First-principles data

Compound  Space group  Method  Remark  Positron lifetime in the perfect crystal [ps]
Hf3GaC2  P63/mmc  r²SCAN, with the LDA for the positron  may be too short  138